Calculated properties

* TaWSi₂C₄ (P3m1, trigonal): PET-OMAD-S (machine-learned potential) unit cell volume (8 atoms) 94.90 Å³
* Ag₇PbF₁₂ (Cm, monoclinic): r²SCAN unit cell volume (Z = 2) 612.4 Å³
* strontium yttrium oxide (SrY₂O₄) (Cmcm, orthorhombic): LDA cell volume V 398.0 Å³, number of formula units Z 4
* strontium tetrafluoroborate (Sr(BF₄)₂) (P4̄n2, tetragonal): r²SCAN cell volume (Z = 2) 339.0 Å³